According to r²SCAN, of the electrons alone, at long wavelengths, ZnBr3Cl (P2_1/m, no. 11) has a birefringence δ of 0.453 and a n of 1.991.
At the r²SCAN, of the electrons alone, at long wavelengths level, Ruddlesden-Popper Ba2ZrS4 shows a birefringence δ of 0.136 and a n of 2.535.
At the r²SCAN, of the electrons alone, at long wavelengths level, BaMgH4 (Cmcm, no. 63) shows a birefringence δ of 0.055 and a n of 2.044.
At the r²SCAN, of the electrons alone, at long wavelengths level, K2Li2Be3F10 (Fdd2, no. 43) shows a birefringence δ of 0.005 and a n of 1.339.
According to r²SCAN, of the electrons alone, LuSI (Pmmn, no. 59) has a birefringence δ of 0.245 and a n of 2.137.
According to r²SCAN, of the electrons alone, at long wavelengths, Li2SnTe2 (P-3m1, no. 164) has a birefringence δ of 0.848 and a n of 3.440.
According to HSE06, of the electrons alone, at long wavelengths, LiRaF3 (Pm-3m, no. 221) has a birefringence δ of 0.000 and a n of 1.570.
According to r²SCAN, of the electrons alone, at long wavelengths, PdSiSe (Pca2_1, no. 29) has a birefringence δ of 0.125 and a n of 4.651.
At the r²SCAN, of the electrons alone, at long wavelengths level, Cs2PbCl2F2 (I4/mmm, no. 139) shows a birefringence δ of 0.083 and a n of 1.692.
According to r²SCAN, of the electrons alone, at long wavelengths, KAuTe (Cmcm, no. 63) has a birefringence δ of 0.554 and a n of 2.290.
According to r²SCAN, of the electrons alone, CdSn2Br6 (C2/m, no. 12) has a birefringence δ of 0.222 and a n of 2.291.
According to r²SCAN, of the electrons alone, at long wavelengths, PbIBr (P2_1/m, no. 11) has a birefringence δ of 0.323 and a n of 2.257.
Measurements on MgS (Fm-3m) find a refractive index of 2.268 (at 589 nm, 298 K). According to r²SCAN, of the electrons alone, at long wavelengths, wurtzite MgS (P63mc) has a birefringence δ of 0.023 and a n of 1.939.
At the r²SCAN, of the electrons alone, at long wavelengths level, LiBeSnF7 (P2_1/c, no. 14) shows a birefringence δ of 0.014 and a n of 1.314.
According to r²SCAN, of the electrons alone, at long wavelengths, CsAuP (C2/m, no. 12) has a birefringence δ of 0.873 and a n of 2.779.
At the r²SCAN, of the electrons alone level, Tl2HfSe3 (P2_1/m, no. 11) shows a birefringence δ of 0.118 and a n of 3.051.